Simulation summary

Hf₂RhZn in P4/mmm was studied in PET-OMAD-S (machine-learned potential), where its volume equals 17.2 Å³/atom.

Within r2SCAN+rVV10, C₁₂H₁₂N₄O₈P₂Zn₂ in P2₁/c is found to have an electron mass (at 16° from c) of 3.9 m_e and an electron mass (at 16° from the normal to the bc plane) of 34 m_e.

ordered Ba₂.₅Sr₀.₅As₂ in Immm was studied in r2SCAN+rVV10, where its colour CIELAB (L*) equals 64, its colour CIELAB (a*) equals -2, its colour CIELAB (b*) equals -2 and its colour CIELAB (C*) equals 3.

Within r2SCAN with HSE06 band edges, a C dopant on a P site in MgCdSi₂P₄ in I4̄ (in the growth limit that most favours this defect) (remark: further charges may be stable) is found to have a formation energy with Fermi level in mid gap of 2.10 eV.

Fe₂CrTi₃(PO₄)₆ in P1 was studied in r2SCAN+U shifted to the HSE06 gap, where its calculated onset above band gap equals 0.00 eV, its onset of direct absorption at 10 per μm equals 1.56 eV, its direct absorption at 589 nm equals 0.00 per μm and its efficiency of an ideal solar cell 0.5 μm thick by direct absorption equals 13.7 %.

Within r2SCAN meta-GGA, SrPt₂In in R3̄m is found to have an electrons per atom (filled shells, Pt 5d) of 9.2, a band centre from the Fermi level (filled shells, Pt 5d) of -2.84 eV, an electrons per atom (filled shells, In 5s) of 1.3, a band centre from the Fermi level (filled shells, In 5s) of -6.22 eV, an electrons per atom (filled shells, In 5p) of 2.3 and a band centre from the Fermi level (filled shells, In 5p) of -3.20 eV.

A Bi dopant on a Mg site in MgCd₃S₂Se₂ in R3m (1/4 substitution) was studied in PBEsol+D3 (remark: doubtful: the moment doesn't fit the electron count, so bands are partly filled on this k-mesh), where its calculated widest gap near the Fermi level equals 0.925 eV and its calculated gap between filled and empty levels equals 0.000 eV.

Sc₄IrCu₂Al in R3̄m was studied in r2SCAN meta-GGA, where its mean interband ε2 from 800 to 2500 nm equals 32.

Within HSE12s, Sr₂RuCuZn₆ in C2/m is found to have a calculated band gap of 0.00 eV.

Within r2SCAN meta-GGA, Li₂CaTiO₄ in Pnma is found to have a depth of the self-trapped electron's level of 2.50 eV, an electron self-trapping energy of 1.18 eV and a depth of the level of an electron self-trapped on Ti of 2.50 eV.

Within r2SCAN meta-GGA, the 99Ru Mössbauer spectrum of LiBi2RuO6 in P21/c is found to have an isomer shift against Ru metal (Ru) of 0.02 mm/s, a quadrupole coupling (Ru) of -0.24 mm/s, a field gradient Vzz (Ru) of -3.08 ×10²¹ V/m² and a field gradient's asymmetry (Ru) of 0.55.

A H interstitial in BiBO₃ (bismuth orthoborate) in P2₁/c was studied in r2SCAN with HSE06 band edges, where its transition level above valence band (+1/-1) equals 2.74 eV and its transition level below conduction band (+1/-1) equals 1.69 eV.